Calculated properties

Calculations on IrZnIn4 [I4/mcm, #140] with r2SCAN meta-GGA yield a reflectance trough wavelength of 660 nm and a R at the reflectance dip of 47 %.
Calculations on SrLaAl [P63/mmc] with r2SCAN meta-GGA yield a reflectance trough wavelength of 420 nm and a R at the reflectance dip of 46 %.
Calculations on Y3Rh2PtIn3 [P-62m] with r2SCAN meta-GGA yield a reflectance trough wavelength of 620 nm and a R at the reflectance dip of 42 %.
With r2SCAN+rVV10, we obtain for La4ON2 [R-3m] a reflectance trough wavelength of 500 nm and a R at the reflectance dip of 12 %.
Calculations on Tl2RhF8 [C2/m] with r2SCAN meta-GGA yield a reflectance trough wavelength of 410 nm and a R at the reflectance dip of 3 %.
With r2SCAN meta-GGA, we obtain for Mn4CoRu3 [P4/mmm, #123] a reflectance trough wavelength of 670 nm and a R at the reflectance dip of 55 %.
Calculations on W2MoCr [P4/mmm, #123] with r2SCAN meta-GGA yield a reflectance trough wavelength of 620 nm and a R at the reflectance dip of 54 %.
Calculations on YTi3Bi4 [Fmmm, #69] with r2SCAN meta-GGA yield a reflectance trough wavelength of 400 nm and a R at the reflectance dip of 47 %.
With r2SCAN meta-GGA, we obtain for Co4ZnAl5 [P4/mmm] a reflectance trough wavelength of 610 nm and a R at the reflectance dip of 51 %.
Calculations on La2Pd2Sn [Immm, #71] with r2SCAN meta-GGA yield a reflectance trough wavelength of 390 nm and a R at the reflectance dip of 37 %.
With r2SCAN+rVV10, we obtain for ScCl [R-3m, #166] a reflectance trough wavelength of 450 nm and a R at the reflectance dip of 25 %.
With r2SCAN meta-GGA, we obtain for Y2Zn7Al [P-4m2, #115] a reflectance trough wavelength of 440 nm and a R at the reflectance dip of 45 %.
Calculations on ScZrAg2 [P4mm, #99] with r2SCAN meta-GGA yield a reflectance trough wavelength of 740 nm and a R at the reflectance dip of 56 %.
With r2SCAN meta-GGA, we obtain for SrAg2Ga [P6_3/mmc, #194] a reflectance trough wavelength of 570 nm and a R at the reflectance dip of 50 %.
With r2SCAN meta-GGA, we obtain for ordered Sc3GeTe1.5S0.5 [C2/m, #12] a reflectance trough wavelength of 490 nm and a R at the reflectance dip of 35 %.
Calculations on CaLaC4 [C2/m, #12] with r2SCAN meta-GGA yield a reflectance trough wavelength of 520 nm and a R at the reflectance dip of 1 %.
Calculations on Ba2Pt4CuZn3 [P-4m2] with r2SCAN meta-GGA yield a reflectance trough wavelength of 500 nm and a R at the reflectance dip of 44 %.
With r2SCAN meta-GGA, we obtain for NaZn5 [P6/mmm, #191] a reflectance trough wavelength of 600 nm and a R at the reflectance dip of 63 %.
Calculations on HfZrTiAg [P4mm, #99] with r2SCAN meta-GGA yield a reflectance trough wavelength of 400 nm and a R at the reflectance dip of 48 %.
With r2SCAN meta-GGA, we obtain for Sr3CaZn8 [R3m] a reflectance trough wavelength of 530 nm and a R at the reflectance dip of 65 %.
Calculations on SrAu5Si2 [Immm, #71] with r2SCAN meta-GGA yield a reflectance trough wavelength of 430 nm and a R at the reflectance dip of 43 %.
Calculations on Tl [Im-3m] with r2SCAN meta-GGA yield a reflectance trough wavelength of 600 nm and a R at the reflectance dip of 72 %.
Calculations on La3MgN3 [P4/mmm, #123] with r2SCAN meta-GGA yield a reflectance trough wavelength of 450 nm and a R at the reflectance dip of 20 %.
Calculations on LaAu2 [I4_1/amd, #141] with r2SCAN meta-GGA yield a reflectance trough wavelength of 690 nm and a R at the reflectance dip of 48 %.